Computed values

* CsKCd2OSe2 (Cm): DFT (PBEsol) reciprocal of the direction-averaged inverse hole effective mass 0.608 mₑ, Voigt–Reuss–Hill shear modulus 12.61 GPa, Hill-averaged Young's modulus 32.00 GPa, maximum phonon frequency at Γ (simulation cell) 553.7 cm^-1, formation energy referenced to the C2/m phases of Cs₂Cd₂OSe₂ and K₂Cd₂OSe₂ 6.214 meV per atom, Voigt-Reuss-Hill Poisson ratio ν_VRH 0.269
* AsPtTb (P4₂/mmc): DFT (PBEsol) D(E) averaged from about 0.4 eV below to about 0.4 eV above EF 2.426 states/eV per atom, spin polarisation of the electronic states near the Fermi level -77.41 %, maximum atom-resolved spin moment 5.734 μB, energy difference ΔE with respect to the F4̄3m ordered configuration 352.1 meV per atom
* AuMnS₂ (R3̄m): DFT (r2SCAN) cell volume per atom 20.1 A^3/atom
* SrHf15Si16 (Cm), dilute Sr solute: DFT (r2SCAN) dopant solution energy 1.47 eV, enthalpy of solution of the dopant at saturation 2.56 eV, solute misfit volume ΔV 14.0 Å3
* η-Al₂NiOTi₃: r²SCAN with the coupling to phonons γ (r2SCAN, with SOC correction if any) 12.33 mJ/(mol K²)
* AuGe₂SiSr₂ (Fmmm): DFT (r2SCAN) cell volume per atom 24.5 A^3/atom
* InPt₄ (I4/m): DFT (r2SCAN) bare conduction-electron plasma energy Ep 3.98 eV, lowest of the three principal unscreened plasma energies 3.81 eV, lowest plasmon frequency 22.93 eV, plasmonic figure of merit −ε′/ε″ at 633 nm 0.36, opaque-surface solar absorptance α_sol 35 %, daylight transmittance of a 10 nm film 18 %
* Sr3GeO4(O2) (Pbcn): DFT (r2SCAN) magnetization M 0.00 Bohr magnetons per atom
* SSe₃W₂ (P6̄m2): r²SCAN+rVV10 bulk modulus B0 54 GPa
* AcFe2RhO6(O2) (P2/m): hybrid DFT (HSE06) theoretical band gap 1.29 eV
* Cs₂F₆LiNa₃ (C2): DFT-LDA E_f -3.12 eV atom⁻¹
* KO₄Rb₂Re (I4̄): r²SCAN shifted to the HSE06 gap RI at 589 nm (polarization ⊥ c) 1.92, n (E ∥ c, λ = 589 nm) 1.82
* AgO₄RbS (P31c): DFT (r2SCAN) electron effective mass 0.59 mₑ
* CdLiNp₂O₈ (C2/m): DFT (r2SCAN) E_f -2.50 eV atom⁻¹
* YAgNiGe2 (I-4m2): DFT (PBEsol) resistivity ρ at 300 K 15.6 micro-ohm cm
* Ca₄OPSb (I4mm): DFT (r2SCAN) (remark: signs depend on the cell's orientation) second-order non-linear optical coefficient d33 4.74 pm/V, second-order non-linear optical coefficient d31 -1.76 pm/V